According to PBEsol+D3(BJ), Br incorporated on the C sublattice (Br<sub>C</sub>) (5-fold site) in rhombohedral Al<sub>4</sub>C<sub>3</sub> (substitution level 1/27) has a theoretical largest eigenvalue gap in the neighborhood of the Fermi level of 1.393 eV and a theoretical energy gap between occupied and unoccupied states of 0.000 eV. Experiment gives undoped Al4C3 (R-3m) a band gap of 3.0 eV (approximate value). According to r²SCAN+rVV10 with HSE06 band edges, a MgI<sub>2</sub>/arsenene heterobilayer has a conduction band offset of MgI<sub>2</sub> with respect to arsenene of 1.01 eV. According to r²SCAN with HSE06 band edges, Al incorporated on the Hf sublattice (Al<sub>Hf</sub>) in orthorhombic-I HfO<sub>2</sub> (space group Pbca) has a no-phonon line energy for electron trapping by the defect in charge state 0 of 4.92 eV, a d<sub>FC</sub> (electron capture, initial charge state 0) of 0.96 eV, an average phonon energy ⟨ħω⟩ for electron trapping at a defect of charge 0 of 58 meV, a Huang–Rhys factor S (lower bound, electron capture, q = 0) of 16.4, a classical barrier height E<sub>b</sub> for radiationless electron capture at defect charge 0 of 4.10 eV and a peak photon energy emitted if electron capture by the 0 charge state is radiative of 3.97 eV. At the r2SCAN meta-GGA level, orthorhombic CaAuIn<sub>4</sub> (space group Pmma) shows a plasma energy of 4.85 eV, a root-mean-square Fermi velocity of 7.54 ×10⁵ m/s, a resistivity–mean free path product (ρλ) of 16.7 ×10⁻¹⁶ Ω m², a plasma frequency along the direction where it is lowest of 4.46 eV, a maximum plasma frequency of 5.06 eV and a ρ × λ (best axis) of 15.5 ×10⁻¹⁶ Ω m². According to r²SCAN+U, trigonal TlMgPuBr<sub>6</sub> (space group P-31c) has a magnetic moment per atom of 0.56 μ_B/atom. At the PET-OMat-S (machine-learned potential) level, orthorhombic TaVAl<sub>6</sub> (space group Cmmm) (biaxial ε<sub>∥</sub> = -1%, (010) plane) shows a strain energy per atom of 2.958 meV per atom and an avg. in-plane stress (+ = tension) of -3.179 GPa. According to r2SCAN meta-GGA, orthorhombic Cs<sub>4</sub>AgAu<sub>3</sub> (space group Pmm2) has a volume-normalised absorption cross-section of a small spherical particle in water over 400–700 nm of 15 μm²/μm³ and a volume-normalised absorption cross-section of a small spherical particle in water over 700–1350 nm of 4.7 μm²/μm³. At the r²SCAN+rVV10 level, tetragonal K<sub>4</sub>Mg<sub>3</sub>Cl<sub>10</sub> (space group I4/mmm) shows a potassium 3p occupation number per atom of 6.0, an occupied K 3p band centre relative to the VBM of -11.53 eV, a chlorine 3p occupation number per atom of 5.8 and an occupied Cl 3p band centre relative to the VBM of -1.41 eV. At the r2SCAN meta-GGA level, Sr3Au3Zn2 (space group Cmcm) shows a DOS at the Fermi level of 0.54 per eV per atom. According to r²SCAN+rVV10, monoclinic InSCl (space group P2<sub>1</sub>/c) has a valence-band density-of-states effective mass of 4.3 m_0, a N<sub>v</sub> at 300 K of 2.3e+20 per cm³ and a ΔE(VB1–VB2) of 0.00 eV. According to rev-vdW-DF2, monoclinic NbPtS<sub>2</sub>Se<sub>2</sub> (space group Pm) has a theoretical density of 6.919 g/cc, an average nearest-neighbor distance of 2.474 angstrom, a unit-cell parameter a of 5.875 angstrom, a b lattice parameter of 3.517 angstrom, a lattice parameter c of 5.925 angstrom and a conventional unit cell angle β of 90.69 degrees. According to r2SCAN meta-GGA, a (101) slab of tetragonal SrIn<sub>4</sub> (space group I4/mmm) (half a layer of Sr termination above In) has a direction-averaged surface stress (tensile positive) of 0.8 N/m. According to r²SCAN+SOC, mobile electrons in tetragonal Pd<sub>3</sub>PtS<sub>4</sub> (space group P4<sub>2</sub>/m) (remark: The undoped crystal's own electrons and holes change the coefficient by 10 μV/K or more up to 10¹⁹ per cm³ at 300 K, up to 10²⁰ at 600 K and up to 10²⁰ at 900 K, and the second set's often at heavier doping and lower temperature too. Those values hang on the gap, and on giving electrons and holes the same relaxation time. r2SCAN usually makes a gap too narrow. HSE06 gives these bands a gap of 0.76 eV) has a S at carrier concentration 1e+18 cm⁻³ and T = 900 K of -46 uV/K, a S at carrier concentration 1e+19 cm⁻³ and T = 900 K of -54 uV/K, a S at carrier concentration 1e+20 cm⁻³ and T = 900 K of -114 uV/K and a S at carrier concentration 1e+21 cm⁻³ and T = 900 K of -104 uV/K. According to r²SCAN+U, Cu2NiGeO4 (space group P2/m) has a m*<sub>DOS</sub> (electrons) of 0.58 m_0, a 300 K effective density of conduction-band states N<sub>C</sub> of 1.1e+19 per cm³, a ΔE to next CB (same spin) of 1.32 eV, an effective mass of holes of 1.9 m_0, a valence-band density-of-states effective mass of 2.6 m_0 and a N<sub>v</sub> at 300 K of 1e+20 per cm³. At the r2SCAN meta-GGA level, orthorhombic Zr<sub>3</sub>PdS (space group Cmcm) shows a theoretical bandgap energy of 0.00 eV. According to r²SCAN with HSE06's shift, amorphous (La<sub>2</sub>O<sub>3</sub>)<sub>0.293</sub>(TiO<sub>2</sub>)<sub>0.571</sub>(Ta<sub>2</sub>O<sub>5</sub>)<sub>0.136</sub> (remark: a learned potential made the glass) has a theoretical optical band gap E<sub>g</sub> from the Tauc plot of 4.579 eV and a n (λ = 633 nm) of 2.150.